DFT results

CdZnGe2O6 (space group R3)
functional: revPBE
unit-cell volume (hexagonal axes): 344.9 Å³
number of formula units Z: 3

HgCd4S5 (space group R3m)
functional: DFT-r2SCAN
unit-cell volume (hexagonal axes): 765.3 Å³
number of formula units Z: 3

Na2LaTcN4 (space group Pmn2_1)
functional: DFT-r2SCAN
unit-cell volume: 268.3 Å³
number of atoms in the cell: 16

TiNbMo2 (space group Fm-3m)
functional: DFT-PBEsol
unit-cell volume: 252.5 Å³
number of atoms in the cell: 16

Hf6RhPb2 (space group P-62m)
functional: DFT-PBEsol
unit-cell volume (9 atoms): 189.6 Å³

chalcopyrite AgTlSe2 (space group I-42d)
functional: PET-MAD-S 1.6 (machine-learned potential)
unit-cell volume (16 atoms): 464.9 Å³
volume per atom: 29.05 Å³

Ag2InGaTe4 (space group I-4)
functional: DFT-HSE06
unit-cell volume: 520.3 Å³
number of formula units Z: 2

Ni2In3Sn (space group Fmm2)
functional: DFT-PBEsol
unit-cell volume (Z = 4): 434.2 Å³
volume per atom: 18.09 Å³